CdIBr in P3m1 | r2SCAN+D4 | lowest optical phonon frequency: 66 1/cm | highest phonon frequency at Γ with the non-analytical term correction: 164 1/cm | total width Δω of the hyperbolic spectral ranges: 68 1/cm | lowest polar phonon frequency: 95 1/cm
MgSnS2 in I4_1/amd | r2SCAN+rVV10 | lowest optical phonon frequency: 44 1/cm | highest phonon frequency at Γ with the non-analytical term correction: 378 1/cm
K3AgBr4 in Pm-3m | r2SCAN+rVV10 | lowest optical phonon frequency: -59 1/cm | highest phonon frequency at Γ with the non-analytical term correction: 184 1/cm
Hg2SnF6 in I4/mmm | DFT (r2SCAN) | lowest optical phonon frequency: -36 1/cm
Pb5Po3Se2 in R-3m | r2SCAN+rVV10 | lowest optical phonon frequency: 19 1/cm | highest phonon frequency at Γ with the non-analytical term correction: 137 1/cm
ordered Hf0.5Ti0.5F4 in Cmmm | r2SCAN+rVV10 | lowest optical phonon frequency: -83 1/cm | highest phonon frequency at Γ with the non-analytical term correction: 806 1/cm
ZrNI in Cc | r2SCAN+rVV10 | lowest optical phonon frequency: -19 1/cm | highest phonon frequency at Γ with the non-analytical term correction: 730 1/cm
UMoO6 in R3 | r2SCAN+rVV10 | lowest optical phonon frequency: -44 1/cm | highest phonon frequency at Γ with the non-analytical term correction: 910 1/cm